{"formula": "orthorhombic Cu2SiSe2S", "sg": "Cmc21, orthorhombic", "xc": "r2SCAN meta-GGA", "pressure derivative of the band gap [meV/GPa]": 62.5, "theoretical hydrostatic deformation potential of the gap (dE_g/dlnV) [eV]": -4.80, "theoretical dE_g^dir/d ln V [eV]": -4.87, "B [GPa]": 76.8}
{"formula": "monoclinic potassium lanthanum actinium telluride (K2LaAcTe4)", "sg": "P2/m, monoclinic", "xc": "r2SCAN+rVV10", "pressure derivative of the band gap [meV/GPa]": -71.8, "theoretical hydrostatic deformation potential of the gap (dE_g/dlnV) [eV]": 1.95, "theoretical dE_g^dir/d ln V [eV]": 1.92, "B [GPa]": 27.2}
{"formula": "monoclinic copper palladium fluoride (Cu2PdF6)", "sg": "C2/c, monoclinic", "xc": "r2SCAN meta-GGA", "pressure derivative of the band gap [meV/GPa]": -82.1, "theoretical hydrostatic deformation potential of the gap (dE_g/dlnV) [eV]": 1.28, "theoretical dE_g^dir/d ln V [eV]": 0.98, "d(log moment)/d(log volume)": -0.04, "B [GPa]": 15.6}
{"formula": "Sr2Bi2O2Te3", "sg": "C2/m", "xc": "r2SCAN+rVV10", "pressure derivative of the band gap [meV/GPa]": -86.1, "theoretical hydrostatic deformation potential of the gap (dE_g/dlnV) [eV]": 3.14, "theoretical dE_g^dir/d ln V [eV]": 0.71, "B [GPa]": 36.5}
{"formula": "K9Sm3Si12O32F2", "sg": "P-1", "xc": "r2SCAN meta-GGA", "remark": "4f levels left out", "pressure derivative of the band gap [meV/GPa]": 53.9, "theoretical hydrostatic deformation potential of the gap (dE_g/dlnV) [eV]": -2.96, "theoretical dE_g^dir/d ln V [eV]": -2.94, "B [GPa]": 54.9}
{"formula": "monoclinic Sn4SI6", "sg": "C2/m, monoclinic", "xc": "r2SCAN+rVV10", "pressure derivative of the band gap [meV/GPa]": -48.0, "theoretical hydrostatic deformation potential of the gap (dE_g/dlnV) [eV]": 0.97, "theoretical dE_g^dir/d ln V [eV]": 2.02, "B [GPa]": 20.1}
{"formula": "cubic lanthanum vanadium fluoride (LaVF6)", "sg": "Fm-3m, cubic", "xc": "r2SCAN+U", "pressure derivative of the band gap [meV/GPa]": -13.0, "theoretical hydrostatic deformation potential of the gap (dE_g/dlnV) [eV]": 1.05, "theoretical dE_g^dir/d ln V [eV]": 0.62, "d(log moment)/d(log volume)": 0.04, "B [GPa]": 80.9}
{"formula": "orthorhombic cesium zinc aluminum arsenide (CsZnAlAs2)", "sg": "Cmme, orthorhombic", "xc": "r2SCAN+rVV10", "pressure derivative of the band gap [meV/GPa]": -56.0, "theoretical hydrostatic deformation potential of the gap (dE_g/dlnV) [eV]": 1.37, "theoretical dE_g^dir/d ln V [eV]": 0.92, "B [GPa]": 24.5}
{"formula": "orthorhombic europium hafnium sulfide (EuHfS3)", "sg": "Pnma, orthorhombic", "xc": "r2SCAN meta-GGA", "pressure derivative of the band gap [meV/GPa]": 1.8, "theoretical hydrostatic deformation potential of the gap (dE_g/dlnV) [eV]": -0.14, "theoretical dE_g^dir/d ln V [eV]": -0.14, "d(log moment)/d(log volume)": 0.05, "B [GPa]": 76.1}
{"formula": "cubic lanthanum gold antimonide (La3Au3Sb4)", "sg": "I-43d, cubic", "xc": "r2SCAN+rVV10", "pressure derivative of the band gap [meV/GPa]": -3.0, "theoretical hydrostatic deformation potential of the gap (dE_g/dlnV) [eV]": 0.24, "theoretical dE_g^dir/d ln V [eV]": -1.27, "B [GPa]": 81.9}
{"formula": "orthorhombic NiPNO5", "sg": "Pmn21, orthorhombic", "xc": "r2SCAN+U+rVV10", "pressure derivative of the band gap [meV/GPa]": 49.9, "theoretical hydrostatic deformation potential of the gap (dE_g/dlnV) [eV]": -1.11, "theoretical dE_g^dir/d ln V [eV]": -1.44, "d(log moment)/d(log volume)": 0.02, "B [GPa]": 22.2}
{"formula": "calcium metaborate(I)", "xc": "r2SCAN meta-GGA", "pressure derivative of the band gap [meV/GPa]": 80.4, "theoretical hydrostatic deformation potential of the gap (dE_g/dlnV) [eV]": -5.79, "theoretical dE_g^dir/d ln V [eV]": -5.79, "B [GPa]": 72.0}
{"formula": "monoclinic ordered In0.75Al0.25N", "sg": "Cm, monoclinic", "xc": "r2SCAN meta-GGA", "pressure derivative of the band gap [meV/GPa]": 20.9, "theoretical hydrostatic deformation potential of the gap (dE_g/dlnV) [eV]": -3.21, "theoretical dE_g^dir/d ln V [eV]": -3.21, "B [GPa]": 154, "experimental value": "In0.75Al0.25N (alloy, P63mc): pressure slope of the gap 35 meV/GPa (approximate value)"}
{"formula": "Ag3InF6", "sg": "R-3c", "xc": "r2SCAN meta-GGA", "pressure derivative of the band gap [meV/GPa]": -34.9, "theoretical hydrostatic deformation potential of the gap (dE_g/dlnV) [eV]": 1.46, "theoretical dE_g^dir/d ln V [eV]": 1.46, "B [GPa]": 41.9}
{"formula": "triclinic SrCr2P4O14", "sg": "P-1, triclinic", "xc": "r2SCAN+U", "pressure derivative of the band gap [meV/GPa]": 38.6, "theoretical hydrostatic deformation potential of the gap (dE_g/dlnV) [eV]": -3.01, "theoretical dE_g^dir/d ln V [eV]": -2.40, "d(log moment)/d(log volume)": 0.03, "B [GPa]": 77.8}
{"formula": "monoclinic SrCo3P4O14", "sg": "P21/c, monoclinic", "xc": "r2SCAN+U", "pressure derivative of the band gap [meV/GPa]": -8.9, "theoretical hydrostatic deformation potential of the gap (dE_g/dlnV) [eV]": 0.86, "theoretical dE_g^dir/d ln V [eV]": 0.90, "d(log moment)/d(log volume)": 0.01, "B [GPa]": 96.9}
{"formula": "orthorhombic cesium palladium selenide (Cs2PdSe2)", "sg": "Immm, orthorhombic", "xc": "r2SCAN+rVV10", "pressure derivative of the band gap [meV/GPa]": -3.4, "theoretical hydrostatic deformation potential of the gap (dE_g/dlnV) [eV]": 0.10, "theoretical dE_g^dir/d ln V [eV]": -1.03, "B [GPa]": 30.4}
{"formula": "monoclinic C7H10N2O5", "sg": "P21, monoclinic", "xc": "r2SCAN+rVV10", "pressure derivative of the band gap [meV/GPa]": -73.9, "theoretical hydrostatic deformation potential of the gap (dE_g/dlnV) [eV]": 1.43, "theoretical dE_g^dir/d ln V [eV]": 0.95, "B [GPa]": 19.4}
{"formula": "monoclinic MnCoP4O12", "sg": "C2/c, monoclinic", "xc": "r2SCAN+U", "pressure derivative of the band gap [meV/GPa]": -24.7, "theoretical hydrostatic deformation potential of the gap (dE_g/dlnV) [eV]": 1.48, "theoretical dE_g^dir/d ln V [eV]": 1.48, "d(log moment)/d(log volume)": 0.01, "B [GPa]": 59.9}
{"formula": "orthorhombic ammonium aluminum carbonate hydroxide (NH4Al(CO3)(OH)2)", "sg": "Pnma, orthorhombic", "xc": "r2SCAN+rVV10", "pressure derivative of the band gap [meV/GPa]": 163, "theoretical hydrostatic deformation potential of the gap (dE_g/dlnV) [eV]": -7.14, "theoretical dE_g^dir/d ln V [eV]": -7.14, "B [GPa]": 43.7}
{"formula": "rhombohedral Al2CaAs2O7", "sg": "R32, rhombohedral", "xc": "r2SCAN meta-GGA", "pressure derivative of the band gap [meV/GPa]": -16.8, "theoretical hydrostatic deformation potential of the gap (dE_g/dlnV) [eV]": 1.23, "theoretical dE_g^dir/d ln V [eV]": 0.34, "B [GPa]": 73.6}
{"formula": "monoclinic bismuth indium aluminum sulfide (BiIn2AlS6)", "sg": "C2/c, monoclinic", "xc": "r2SCAN+rVV10", "pressure derivative of the band gap [meV/GPa]": -33.9, "theoretical hydrostatic deformation potential of the gap (dE_g/dlnV) [eV]": 1.22, "B [GPa]": 36.0}
{"formula": "PdTeO3", "sg": "P21/m", "xc": "r2SCAN+rVV10", "pressure derivative of the band gap [meV/GPa]": -123, "theoretical hydrostatic deformation potential of the gap (dE_g/dlnV) [eV]": 4.90, "theoretical dE_g^dir/d ln V [eV]": 3.90, "B [GPa]": 39.8}
{"formula": "tetragonal niobium rhodium arsenide (Nb4Rh5As5)", "sg": "I-4, tetragonal", "xc": "r2SCAN meta-GGA", "pressure derivative of the band gap [meV/GPa]": 0.5, "theoretical hydrostatic deformation potential of the gap (dE_g/dlnV) [eV]": -0.09, "theoretical dE_g^dir/d ln V [eV]": 0.52, "B [GPa]": 162}